{"compound": "wurtzite GaN", "space_group": "P63mc", "system": "F on N's site next to Ge on Ga's site", "method": "r²SCAN", "metastable transition level above valence band (+3/+2) [eV]": 0.86, "metastable transition level above valence band (+2/+1) [eV]": 0.87}
{"compound": "ordered Hf0.5Zr0.5O2", "space_group": "Pc, No. 7", "system": "Sc atom occupying a Hf lattice site adjacent to a Ta atom occupying a Hf lattice site, ordered alloy phase", "method": "r²SCAN", "remark": "some electrons of Sc_Hf–Ta_Hf(-4) may be the host's own", "metastable transition level above valence band (-3/-4) [eV]": 4.33}
{"compound": "orthorhombic hafnia", "space_group": "Pca21, No. 29", "system": "Si atom occupying a Hf lattice site adjacent to the H interstitial", "method": "r²SCAN", "metastable transition level above valence band (+1/0) [eV]": 4.01, "metastable transition level above valence band (0/-1) [eV]": 1.67}